First-principles data

Sr2MnAs2 (Ibam, no. 72) by r2SCAN+rVV10 shifted to the HSE06 gap => long-wavelength refractive index 2.90, high-frequency dielectric constant 8.42, real refractive index (589 nm) 3.83, Δn (long-wavelength limit) 0.157, Δn at 589 nm 0.341, direct absorption onset at α = 1 μm⁻¹ 1.88 eV
K2RaTa2O7 (I4/mmm, no. 139) by r2SCAN shifted to the HSE06 gap => long-wavelength refractive index 1.98, high-frequency dielectric constant 3.90, real refractive index (589 nm) 2.02, Δn (long-wavelength limit) 0.039, Δn at 589 nm 0.038, νd 31
ErNiNpO6 (P-31c) by r2SCAN+U shifted to the HSE06 gap => long-wavelength refractive index 2.22, high-frequency dielectric constant 4.93, real refractive index (589 nm) 2.34, Δn (long-wavelength limit) 0.128, Δn at 589 nm 0.159, direct absorption onset at α = 1 μm⁻¹ 2.55 eV
NaNiGaF6 (P42nm, no. 102) by r2SCAN+U shifted to the HSE06 gap => long-wavelength refractive index 1.46, high-frequency dielectric constant 2.13, real refractive index (589 nm) 1.47, Δn (long-wavelength limit) 0.021, Δn at 589 nm 0.022, νd 82
Co3B7O13I (R3c) by r2SCAN+U shifted to the HSE06 gap => long-wavelength refractive index 1.86, high-frequency dielectric constant 3.45, real refractive index (589 nm) 1.89, Δn (long-wavelength limit) 0.005, Δn at 589 nm 0.005, νd 37
CuMgAuO4 (Imma, no. 74) by r2SCAN shifted to the HSE06 gap => long-wavelength refractive index 2.21, high-frequency dielectric constant 4.89, real refractive index (589 nm) 2.31, Δn (long-wavelength limit) 0.589, Δn at 589 nm 0.751, direct absorption onset at α = 1 μm⁻¹ 1.93 eV
LiCaPaS4 (Imma) by r2SCAN+rVV10 shifted to the HSE06 gap => long-wavelength refractive index 2.24, high-frequency dielectric constant 5.00, real refractive index (589 nm) 2.37, Δn (long-wavelength limit) 0.177, Δn at 589 nm 0.213, νd 11
PbLa2Cl8 (C2/m, no. 12) by r2SCAN+rVV10 shifted to the HSE06 gap => long-wavelength refractive index 2.02, high-frequency dielectric constant 4.07, real refractive index (589 nm) 2.07, Δn (long-wavelength limit) 0.073, Δn at 589 nm 0.078, νd 28